DFT-LDA gives SnS (Pmn21) (remark: doubtful) a unit cell volume of 92.42 Å³, a number of formula units Z of 2 and a volume per atom of 23.11 Å³.
r2SCAN+rVV10 gives linarite (CuH2O6PbS) a volume of the conventional unit cell of 244.6 Å³, a number of formula units Z of 2 and a volume per atom of 11.12 Å³.
GGA-PBEsol gives MgSeTe3Zn3 (Pmm2) a cell volume V of 221.1 Å³ and a number of formula units Z of 1.
rev-vdW-DF2 gives fluorite CeO2 a conventional cell volume of 163.1 Å³, a number of atoms in the cell of 12 and a volume per atom of 13.59 Å³.
r²SCAN gives BiIr2Y5 (I4/mcm) a volume of the conventional unit cell (Z = 4) of 835.2 Å³.
r2SCAN+U gives V3O5 (P2/c) a unit cell volume (32 atoms) of 329.6 Å³.
r2SCAN+U predicts that Cd2MnO8P2 (P-1) has a unit cell volume (13 atoms) of 166.9 Å³.
r²SCAN predicts that MgPb2Zn2Se5 (I-4m2) has a cell volume of 583.8 Å³ and a number of atoms in the cell of 20.